crystal, space group, functional, result
CoP₄O₁₁, P2₁/c, r2SCAN+U, electron density of states mass 19 m_e; effective density of conduction states at 300 K 2.1e+21 per cm³; distance to the next conduction band of its spin 0.02 eV; hole density of states mass 19 m_e; effective density of valence states at 300 K 2.1e+21 per cm³; distance to the next valence band of its spin 0.00 eV
MnBi₃O₇, Pm, r2SCAN+U, electron density of states mass 1.4 m_e; effective density of conduction states at 300 K 4e+19 per cm³; distance to the next conduction band of its spin 0.37 eV; hole mass 12 m_e; hole density of states mass 12 m_e; effective density of valence states at 300 K 1e+21 per cm³